ferroelectric monobasic potassium phosphate, at T = 300 K / r2SCAN / percentage ratio of third-order to harmonic forces under classical thermal sampling: 16 / wave-like tunneling share of κ$_L$ in percent: 24
ErMoO$_4$F (space group P2$_1$/c), at T = 600 K / r2SCAN / percentage ratio of third-order to harmonic forces under classical thermal sampling: 20 / percentage contribution of four-phonon processes to the scattering of heat-carrying phonons: 26 / wave-like tunneling share of κ$_L$ in percent: 33
Sr$_2$Ca$_2$P$_2$O (space group I4/mmm), at T = 300 K / r2SCAN / percentage ratio of third-order to harmonic forces under classical thermal sampling: 15 / percentage contribution of four-phonon processes to the scattering of heat-carrying phonons: 8 / wave-like tunneling share of κ$_L$ in percent: 5
Cu$_3$O$_2$F$_2$ (space group P2$_1$/c), at T = 300 K / r2SCAN / percentage ratio of third-order to harmonic forces under classical thermal sampling: 19 / percentage contribution of four-phonon processes to the scattering of heat-carrying phonons: 14 / wave-like tunneling share of κ$_L$ in percent: 9
KAuS (space group Cmcm), at 300 K / r²SCAN+rVV10 / percentage ratio of third-order to harmonic forces under classical thermal sampling: 24 / percentage contribution of four-phonon processes to the scattering of heat-carrying phonons: 19 / wave-like tunneling share of κ$_L$ in percent: 6
HfVO$_4$ (hafnium vanadium oxide) (space group P2/c), at T = 600 K / r²SCAN+U / percentage ratio of third-order to harmonic forces under classical thermal sampling: 18 / percentage contribution of four-phonon processes to the scattering of heat-carrying phonons: 8 / wave-like tunneling share of κ$_L$ in percent: 16
Ni$_3$Se$_4$O$_{10}$Cl$_2$ (space group C2/m), at T = 300 K / r²SCAN+U / percentage ratio of third-order to harmonic forces under classical thermal sampling: 16
AgMgPO$_4$ (space group I$\bar{4}$), at T = 300 K / r2SCAN / percentage ratio of third-order to harmonic forces under classical thermal sampling: 14 / percentage contribution of four-phonon processes to the scattering of heat-carrying phonons: 25 / wave-like tunneling share of κ$_L$ in percent: 13
cubic Ba₂ScRuO₆ (space group Fm3̄m, cubic), at T = 300 K / r2SCAN / percentage ratio of third-order to harmonic forces under classical thermal sampling: 16 / percentage contribution of four-phonon processes to the scattering of heat-carrying phonons: 5 / wave-like tunneling share of κ$_L$ in percent: 3
Ba$_2$SrS$_3$ (barium strontium sulfide) (space group P$\bar{3}$m1), at T = 600 K / r²SCAN+rVV10 / percentage ratio of third-order to harmonic forces under classical thermal sampling: 26 / percentage contribution of four-phonon processes to the scattering of heat-carrying phonons: 11 / wave-like tunneling share of κ$_L$ in percent: 6
ordered CdSnSb$_{0.5}$P$_{1.5}$ (space group C2), at T = 600 K / r²SCAN+rVV10 / percentage ratio of third-order to harmonic forces under classical thermal sampling: 26 / percentage contribution of four-phonon processes to the scattering of heat-carrying phonons: 26 / wave-like tunneling share of κ$_L$ in percent: 2
Ru-Ga compound RuGa$_2$ (space group Fddd), at T = 600 K / r2SCAN / percentage ratio of third-order to harmonic forces under classical thermal sampling: 20 / percentage contribution of four-phonon processes to the scattering of heat-carrying phonons: 14 / wave-like tunneling share of κ$_L$ in percent: 9
Ba$_3$Mn$_2$HfO$_9$ (barium manganese hafnium oxide) (space group P6$_3$/mmc), at T = 600 K / r²SCAN+U / percentage ratio of third-order to harmonic forces under classical thermal sampling: 19 / percentage contribution of four-phonon processes to the scattering of heat-carrying phonons: 9 / wave-like tunneling share of κ$_L$ in percent: 17
Ba4ZrSe6 (space group R-3c), at 300 K / r²SCAN+rVV10 / percentage ratio of third-order to harmonic forces under classical thermal sampling: 18 / percentage contribution of four-phonon processes to the scattering of heat-carrying phonons: 5 / wave-like tunneling share of κ$_L$ in percent: 15
barium metaantimonate (BaSb$_2$O$_6$) (space group P$\bar{3}$1m), at T = 600 K / r2SCAN / percentage ratio of third-order to harmonic forces under classical thermal sampling: 18 / percentage contribution of four-phonon processes to the scattering of heat-carrying phonons: 12 / wave-like tunneling share of κ$_L$ in percent: 7
2H-gallium(III) antimonide, at T = 300 K / r²SCAN+rVV10 / percentage ratio of third-order to harmonic forces under classical thermal sampling: 17 / percentage contribution of four-phonon processes to the scattering of heat-carrying phonons: 20 / wave-like tunneling share of κ$_L$ in percent: 0.00
CaMgSnO$_4$ (calcium magnesium tin oxide) (space group Imma), at T = 600 K / r2SCAN / percentage ratio of third-order to harmonic forces under classical thermal sampling: 23 / percentage contribution of four-phonon processes to the scattering of heat-carrying phonons: 7 / wave-like tunneling share of κ$_L$ in percent: 17
Mg$_2$In$_2$Te$_5$ (magnesium indium telluride) (space group P$\bar{3}$m1), at T = 300 K / r²SCAN+rVV10 / percentage ratio of third-order to harmonic forces under classical thermal sampling: 23 / percentage contribution of four-phonon processes to the scattering of heat-carrying phonons: 17 / wave-like tunneling share of κ$_L$ in percent: 7
ordered InAs$_{0.75}$P$_{0.25}$ (space group P$\bar{4}$3m), at T = 600 K / r²SCAN+rVV10 / percentage ratio of third-order to harmonic forces under classical thermal sampling: 25 / percentage contribution of four-phonon processes to the scattering of heat-carrying phonons: 43 / wave-like tunneling share of κ$_L$ in percent: 2
Rb$_4$CaBr$_6$ (rubidium calcium bromide) (space group R$\bar{3}$c), at T = 300 K / r²SCAN+rVV10 / percentage ratio of third-order to harmonic forces under classical thermal sampling: 28 / percentage contribution of four-phonon processes to the scattering of heat-carrying phonons: 13 / wave-like tunneling share of κ$_L$ in percent: 39
ZnBeTe$_2$ (zinc beryllium telluride) (space group Pmc2$_1$), at T = 300 K / r²SCAN+rVV10 / percentage ratio of third-order to harmonic forces under classical thermal sampling: 19 / percentage contribution of four-phonon processes to the scattering of heat-carrying phonons: 10 / wave-like tunneling share of κ$_L$ in percent: 0.00
Gd6MoO12 (space group R-3), at 600 K / r2SCAN / percentage ratio of third-order to harmonic forces under classical thermal sampling: 22 / percentage contribution of four-phonon processes to the scattering of heat-carrying phonons: 13 / wave-like tunneling share of κ$_L$ in percent: 34
benitoite-type TlGe$_3$TaO$_9$, at T = 300 K / r2SCAN / percentage ratio of third-order to harmonic forces under classical thermal sampling: 15
PrTeCl (space group P4/nmm), at T = 600 K / r²SCAN+rVV10 / percentage ratio of third-order to harmonic forces under classical thermal sampling: 23 / percentage contribution of four-phonon processes to the scattering of heat-carrying phonons: 14 / wave-like tunneling share of κ$_L$ in percent: 7
LaMoO$_4$ (lanthanum molybdenum oxide) (space group Cmcm), at T = 300 K / r²SCAN+U / percentage ratio of third-order to harmonic forces under classical thermal sampling: 16 / percentage contribution of four-phonon processes to the scattering of heat-carrying phonons: 6 / wave-like tunneling share of κ$_L$ in percent: 7
AgCuF$_4$ (silver copper fluoride) (space group P2$_1$/c), at T = 300 K / r2SCAN / percentage ratio of third-order to harmonic forces under classical thermal sampling: 24 / percentage contribution of four-phonon processes to the scattering of heat-carrying phonons: 13 / wave-like tunneling share of κ$_L$ in percent: 19
AlIrF$_6$ (aluminum iridium fluoride) (space group R$\bar{3}$), at T = 600 K / r2SCAN / percentage ratio of third-order to harmonic forces under classical thermal sampling: 23 / percentage contribution of four-phonon processes to the scattering of heat-carrying phonons: 11 / wave-like tunneling share of κ$_L$ in percent: 6
Ba$_3$Y$_2$Cu$_2$PtO$_{10}$ (space group C2/m), at T = 600 K / r2SCAN / percentage ratio of third-order to harmonic forces under classical thermal sampling: 22 / percentage contribution of four-phonon processes to the scattering of heat-carrying phonons: 12 / wave-like tunneling share of κ$_L$ in percent: 25
orthorhombic perovskite SrNbO$_3$, at T = 600 K / r2SCAN / percentage ratio of third-order to harmonic forces under classical thermal sampling: 20 / percentage contribution of four-phonon processes to the scattering of heat-carrying phonons: 20 / wave-like tunneling share of κ$_L$ in percent: 23
LaMg2NbN4 (space group Pmn21), at 300 K / r2SCAN / percentage ratio of third-order to harmonic forces under classical thermal sampling: 15 / percentage contribution of four-phonon processes to the scattering of heat-carrying phonons: 3 / wave-like tunneling share of κ$_L$ in percent: 2
ordered Hf$_{0.5}$Ti$_{0.5}$O$_2$ (space group P2/c), at T = 300 K / r2SCAN / percentage ratio of third-order to harmonic forces under classical thermal sampling: 13 / percentage contribution of four-phonon processes to the scattering of heat-carrying phonons: 6 / wave-like tunneling share of κ$_L$ in percent: 11
Rb$_2$CeSc$_2$S$_6$ (rubidium cerium scandium sulfide) (space group C2/m), at T = 600 K / r²SCAN+rVV10 / percentage ratio of third-order to harmonic forces under classical thermal sampling: 27 / percentage contribution of four-phonon processes to the scattering of heat-carrying phonons: 13 / wave-like tunneling share of κ$_L$ in percent: 19